With r²SCAN, we obtain for silver selenate (Fd-3m) a net moment of 0.0 μB per atom.
With r²SCAN, we obtain for LiRuAlSi (F-43m) a net moment of 0.0 μB per atom.
With r²SCAN, we obtain for CoIr3Ga4 (I4/mmm) a net moment of 0.0 μB per atom.
Calculations on MnBeZn2O4 (I-42m) (-0.8% uniaxial strain along [110]) with r²SCAN yield a net moment of 0.6 μB per atom.
With r²SCAN, we obtain for β-Gd2B4O9 (remark: the magnetic order is undecided) a net moment of 0.0 μB per atom.
With r²SCAN+SOC, we obtain for TaCo (Pm-3m) (-2% biaxial strain in the (001) plane) (remark: not the ground state) a net moment of 0.9 μB per atom.
Calculations on RbCu2ZrCl8 (P-1) with r²SCAN+U+rVV10 yield a net moment of 0.0 μB per atom.
Calculations on the Fe3CoNi6(010) surface (P2_1/m) (4.0 Å film) with r²SCAN yield a net moment of 1.5 μB per atom.
With r²SCAN, we obtain for Sr3O2(SO4) (P-1) a net moment of 0.0 μB per atom.
With AM05, we obtain for Ti3MnFe2 (P4/mmm) (remark: doubtful) a net moment of 0.1 μB per atom.
Calculations on Nb5Ru4B (C2/m) with r²SCAN yield a net moment of 0.0 μB per atom.
With r²SCAN+rVV10, we obtain for Ba2ZrTe2Se2 (Pbam) a net moment of 0.0 μB per atom.
Calculations on the (110) surface of VWSn (I4/mmm) (8.9 Å film) with GGA-PBEsol yield a net moment of 0.2 μB per atom.
With r²SCAN, we obtain for AgCrTiS4 (P1) a net moment of 0.0 μB per atom.
With LDA, we obtain for ScMn2B6 (Immm) (spins alternating (010) planes) a net moment of 0.0 μB per atom.
Calculations on Mg3Ni3MnO8 (R-3m) with r²SCAN+U yield a net moment of 0.2 μB per atom.
With HSE, we obtain for nickel orthophosphate (Cmce) (remark: the magnetic order is undecided) a net moment of 0.2 μB per atom.
With r²SCAN, we obtain for Ti5CoZn4 (P4/mmm) a net moment of 0.2 μB per atom.
With r²SCAN, we obtain for Ti2Pd2InGa (P-6m2) a net moment of 0.0 μB per atom.
Calculations on rock-salt RbI (Fm-3m) with r²SCAN+rVV10 yield a net moment of 0.0 μB per atom.
With r²SCAN+U, we obtain for MgFeTi4O10 (Amm2) a net moment of 0.0 μB per atom.
With r²SCAN, we obtain for olivine-type LiInSiO4 a net moment of 0.0 μB per atom.
Calculations on Ca3PaPu2N6 (C2/m) with r²SCAN yield a net moment of 0.8 μB per atom.
With r²SCAN, we obtain for YCu2ScS4 (Pm) a net moment of 0.0 μB per atom.